First-principles data

With HSE06+SOC, we obtain for the zinc selenide/ZnTe₀.₃₁₂₅S₀.₆₈₇₅ heterojunction, pseudomorphic on ZnSe(001) a calculated bandgap of ZnSe of 2.323 eV. Calculations on the In₀.₀₆₂₅Al₀.₃₁₂₅Ga₀.₆₂₅N/gallium nitride heterojunction, pseudomorphic on GaN(10−10) with HSE06+SOC yield a calculated bandgap of In₀.₀₆₂₅Al₀.₃₁₂₅Ga₀.₆₂₅N of 3.431 eV and a calculated bandgap of GaN of 3.222 eV. With HSE06+SOC, we obtain for Al0.625Ga0.375As/In0.5Al0.5P on GaAs(001) a calculated bandgap of Al₀.₆₂₅Ga₀.₃₇₅As of 1.95 eV and a calculated bandgap of In₀.₅Al₀.₅P of 2.20 eV.